Within DFT-HSE06, ordered LiGaSe1.5Te0.5 (space group #5) is found to have a unit cell volume of 398.3 Å³ and a number of atoms in the cell of 16.
Within DFT-r2SCAN, CaNi6Si4 (space group #187) is found to have a unit cell volume (Z = 1) of 137.2 Å³.
Be3Mn3Se4Te2 (space group #156) was studied in DFT-r2SCAN (remark: not the ground state), where its unit cell volume equals 276.4 Å³ and its number of formula units Z equals 1.
Within HISS, PtAu (space group #194) is found to have a unit cell volume of 64.79 Å³ and a number of atoms in the cell of 4.